Computed values

Compound  Space group  Theory  Result
Co2VTe3  P21/m  r²SCAN+rVV10  convex hull distance ΔE_hull 135 meV per atom; energy of cohesion 3.92 eV per atom; D(EF) 0.39 per eV per atom; γ_bare 5.46 mJ/(mol K²); crystallographic density Dx 6.86 g cm⁻³; formation energy with SOC -0.180 eV per atom
Al7Au3Y  R-3c  r2SCAN  convex hull distance ΔE_hull 0.0 meV per atom; energy of cohesion 4.16 eV per atom; D(EF) 0.18 per eV per atom; γ_bare 4.6 mJ/(mol K²); crystallographic density Dx 7.35 g cm⁻³; formation energy with SOC -0.597 eV per atom
ZnPtRuMn  F-43m  r2SCAN  convex hull distance ΔE_hull 81 meV per atom; energy of cohesion 4.53 eV per atom; D(EF) 0.59 per eV per atom; γ_bare 5.52 mJ/(mol K²); crystallographic density Dx 12.54 g cm⁻³; formation energy with SOC -0.348 eV per atom
SnZr2N  P6_3/mmc  r2SCAN  convex hull distance ΔE_hull 54 meV per atom; energy of cohesion 6.08 eV per atom; D(EF) 0.42 per eV per atom; γ_bare 3.96 mJ/(mol K²); crystallographic density Dx 7.56 g cm⁻³; formation energy with SOC -1.221 eV per atom
NiPt2Ge  Fmmm  r2SCAN  convex hull distance ΔE_hull 16 meV per atom; energy of cohesion 5.29 eV per atom; D(EF) 0.25 per eV per atom; γ_bare 2.36 mJ/(mol K²); crystallographic density Dx 15.6 g cm⁻³; formation energy with SOC -0.294 eV per atom
La8PdZn2  C2/m  r2SCAN  convex hull distance ΔE_hull 35 meV per atom; energy of cohesion 3.76 eV per atom; D(EF) 0.99 per eV per atom; γ_bare 25.6 mJ/(mol K²); crystallographic density Dx 6.62 g cm⁻³
MnV3Ta2  R-3m  r2SCAN  convex hull distance ΔE_hull 0.0 meV per atom; energy of cohesion 5.72 eV per atom; D(EF) 0.39 per eV per atom; γ_bare 5.52 mJ/(mol K²); crystallographic density Dx 10.93 g cm⁻³; formation energy with SOC -0.194 eV per atom
Zn23Tm6  Fm-3m  r2SCAN  convex hull distance ΔE_hull 13 meV per atom; D(EF) 0.29 per eV per atom; γ_bare 19.7 mJ/(mol K²); crystallographic density Dx 8.69 g cm⁻³
La5Ge3N  I4/mcm  r2SCAN  convex hull distance ΔE_hull 26 meV per atom; energy of cohesion 5.08 eV per atom; D(EF) 0.08 per eV per atom; γ_bare 1.80 mJ/(mol K²); crystallographic density Dx 6.17 g cm⁻³
WV2CsO8  P-3m1  r²SCAN+U  convex hull distance ΔE_hull 45 meV per atom; D(EF) 0.11 per eV per atom; γ_bare 3.0 mJ/(mol K²); crystallographic density Dx 4.12 g cm⁻³; DOS at EF with SOC 0.10 per eV per atom
MgLa2S3  P-3m1  r2SCAN  convex hull distance ΔE_hull 86 meV per atom; energy of cohesion 5.17 eV per atom; D(EF) 0.27 per eV per atom; γ_bare 3.84 mJ/(mol K²); crystallographic density Dx 4.78 g cm⁻³
SnKCs2Sb2  Ibam  r²SCAN+rVV10  convex hull distance ΔE_hull 50 meV per atom; energy of cohesion 2.44 eV per atom; D(EF) 0.34 per eV per atom; γ_bare 4.74 mJ/(mol K²); crystallographic density Dx 4.33 g cm⁻³; formation energy with SOC -0.523 eV per atom
Cu2AuZn  P4/mmm  r2SCAN  convex hull distance ΔE_hull 0.0 meV per atom; energy of cohesion 3.29 eV per atom; D(EF) 0.28 per eV per atom; γ_bare 2.68 mJ/(mol K²); crystallographic density Dx 11.95 g cm⁻³; formation energy with SOC -0.135 eV per atom
Pd2CoTe4  C2/m  r2SCAN  convex hull distance ΔE_hull 59 meV per atom; energy of cohesion 3.37 eV per atom; D(EF) 0.58 per eV per atom; γ_bare 9.59 mJ/(mol K²); crystallographic density Dx 8.27 g cm⁻³; formation energy with SOC -0.225 eV per atom
V3Cr8Al  P3m1  r2SCAN  convex hull distance ΔE_hull 290 meV per atom; energy of cohesion 3.59 eV per atom; D(EF) 0.61 per eV per atom; γ_bare 17.2 mJ/(mol K²); crystallographic density Dx 6.66 g cm⁻³
CuNi2V  P4/mmm  r2SCAN  convex hull distance ΔE_hull 90 meV per atom; energy of cohesion 4.55 eV per atom; D(EF) 0.93 per eV per atom; γ_bare 8.72 mJ/(mol K²); crystallographic density Dx 8.55 g cm⁻³